DFT results

- CsCdRhBr6 (space group P312): r2SCAN+rVV10 electric field gradient Vzz at Rh 0.96 ×10²¹ V/m², (Vxx − Vyy)/Vzz at the Rh site 0.00, electric field gradient Vzz at Br 34.9 ×10²¹ V/m², (Vxx − Vyy)/Vzz at the Br site 0.73, abs(CQ) for Br 261 MHz, maximum bromine nuclear quadrupole resonance (NQR) frequency 141 MHz
- Ca2IrSn8 (space group P4/mmm, tetragonal): r2SCAN meta-GGA electric field gradient Vzz at Ca 0.66 ×10²¹ V/m², (Vxx − Vyy)/Vzz at the Ca site 0.00, abs(CQ) for Ca 0.650 MHz, maximum calcium nuclear quadrupole resonance (NQR) frequency 0.139 MHz
- Al2AmBr8 (space group P2/c): r2SCAN+rVV10 electric field gradient Vzz at Al -0.49 ×10²¹ V/m², (Vxx − Vyy)/Vzz at the Al site 0.15, abs(CQ) for Al 1.74 MHz, maximum aluminum nuclear quadrupole resonance (NQR) frequency 0.518 MHz
- vanadium(V) oxyfluoride (space group P21/c, monoclinic): r2SCAN+rVV10 electric field gradient Vzz at V -4.92 ×10²¹ V/m², (Vxx − Vyy)/Vzz at the V site 0.66, abs(CQ) for V 6.18 MHz, maximum vanadium nuclear quadrupole resonance (NQR) frequency 1.26 MHz, electric field gradient Vzz at O -2.42 ×10²¹ V/m², (Vxx − Vyy)/Vzz at the O site 0.37